* Au5GeZn4 (space group P4/mmm, tetragonal): r²SCAN unit cell volume 161.5 Å³, number of atoms in the cell 10
* Ba2O6TiZr (space group Pmm2, orthorhombic): GGA-PBEsol volume of the conventional unit cell (10 atoms) 138.5 Å³
* C2H4Bi4 (space group Cc, monoclinic): PBEsol+D3 unit cell volume (40 atoms) 781.3 Å³, volume per atom 19.53 Å³
* GePd4 (space group Cmmm, orthorhombic): r²SCAN cell volume (Z = 2) 158.0 Å³
* Hg2In3Li3S2Se6 (space group P1, triclinic): HSE conventional cell volume 418.6 Å³, number of atoms in the cell 16, volume per atom 26.16 Å³
* Co4FeNi3 (space group P3m1, trigonal): PET-OMat-S (machine-learned potential) conventional cell volume (Z = 1) 86.36 Å³, volume per atom 10.79 Å³
* BiCeNa2Se4 (space group P2/m, monoclinic): r2SCAN+rVV10 unit cell volume (Z = 1) 215.2 Å³
* Ca6Ga2O (space group Fm-3m, cubic): r2SCAN+D3(BJ)-ATM unit cell volume 908.5 Å³, number of formula units Z 4, volume per atom 25.24 Å³
* LiHSe (lithium hydrogen selenide) (space group Cc, monoclinic): optB88-vdW volume of the unit cell (Z = 4) 221.6 Å³
* fluorite-type cobalt disilicide (space group Fm-3m, cubic): LDA unit cell volume (12 atoms) 147.5 Å³
* Sb2O3 (antimony trioxide) (space group R32, rhombohedral): r²SCAN unit-cell volume (hexagonal axes, Z = 3) 335.9 Å³
* CO2Ti2 (space group P-3m1, trigonal): r2SCAN+rVV10 unit cell volume (Z = 1) 53.90 Å³